Calculated properties

maricite NaNiPO4 was studied in DFT-r2SCAN, where its magnetic moment equals 0.00 μB/atom.
Ag4TeSe3S4 (space group P1, #1) was studied in DFT-PBEsol, where its magnetic moment equals 0.00 μB/atom.
Ac2Ti3Si2O13 (space group Pm, #6) was studied in DFT-r2SCAN, where its magnetic moment equals 0.00 μB/atom.
Sr3Ir(CN)3 (space group P6_3/m, #176) was studied in DFT-r2SCAN, where its magnetic moment equals 0.00 μB/atom.
Li2BeC (space group P63/mmc) was studied in r²SCAN+rVV10, where its magnetic moment equals 0.00 μB/atom.
Within DFT-r2SCAN, CsVMoO6 (space group Ima2, #46) is found to have a magnetic moment of 0.00 μB/atom.
Fe2MnGa (space group P4/mmm, #123) was studied in DFT-r2SCAN, where its magnetic moment equals 2.04 μB/atom.
Lu4Se5 (space group I4/m, #87) was studied in DFT-r2SCAN, where its magnetic moment equals 0.00 μB/atom.
Within DFT-r2SCAN, Y2CoRhB4 (space group Pmc21) is found to have a magnetic moment of 0.00 μB/atom.
Within DFT-HSE06, γ-Ag2WO4 (space group Fd-3m, #227) is found to have a magnetic moment of 0.00 μB/atom.
SrMgF4 (space group Cmcm) was studied in PBE0, where its magnetic moment equals 0.00 μB/atom.
Sc3Nb2N6 (space group C2/m, #12) was studied in DFT-r2SCAN, where its magnetic moment equals 0.00 μB/atom.